Within MS0, MgHf3N [Pm-3m] is found to have a unit cell volume (Z = 1) of 86.80 Å³ and a volume per atom of 17.36 Å³.
Within vdW-DF3-opt2, half-Heusler MnPtSn [F-43m] is found to have a unit cell volume (Z = 4) of 234.4 Å³.
α-germanium nitride was studied in PET-OMat-S (machine-learned potential), where its unit cell volume equals 357.6 Å³, its number of formula units Z equals 4 and its volume per atom equals 12.77 Å³.
Within r2SCAN, Sn5Si [Pma2] is found to have a unit cell volume (72 atoms) of 2379 Å³.
MgZn2-type TmRe2 was studied in r2SCAN, where its unit cell volume equals 217.2 Å³, its number of atoms in the cell equals 12 and its volume per atom equals 18.10 Å³.
BeOsPb [I4mm] was studied in LAK, where its unit cell volume (6 atoms) equals 101.2 Å³ and its volume per atom equals 16.87 Å³.
Within vdW-DF-C09, bismuth monoselenide [P63mc] is found to have a unit cell volume (Z = 2) of 123.8 Å³.
Within r2SCAN, FePt3Zn [C2/c] is found to have a unit cell volume (Z = 4) of 288.6 Å³.
AlIn [P4/mmm] was studied in PET-MAD-S 1.6 (machine-learned potential), where its unit cell volume equals 41.60 Å³, its number of formula units Z equals 1 and its volume per atom equals 20.80 Å³.
GdN [Fm-3m] was studied in r2SCAN, where its unit cell volume equals 123.0 Å³, its number of atoms in the cell equals 8 and its volume per atom equals 15.38 Å³.
Within PET-MAD-S 1.6 (machine-learned potential), ordered In0.5Ga0.5As [P-4m2] is found to have a unit cell volume of 204.5 Å³ and a number of atoms in the cell of 8.
Ti5Co [P4/mmm] was studied in PET-OMat-S (machine-learned potential), where its unit cell volume (Z = 1) equals 94.91 Å³.
TiTeS [P3m1] was studied in vdW-DF3-opt2, where its unit cell volume equals 67.98 Å³ and its number of atoms in the cell equals 3.
Within PET-OMAD-S (machine-learned potential), In3GaN2SbP [Cm] is found to have a unit cell volume of 328.9 Å³ and a number of atoms in the cell of 16.
Y2IrAgC [P4/mmm] was studied in HSE06, where its unit cell volume (5 atoms) equals 96.56 Å³ and its volume per atom equals 19.31 Å³.
RuPdGa2 [Cmmm] was studied in r2SCAN, where its unit cell volume equals 111.7 Å³ and its number of atoms in the cell equals 8.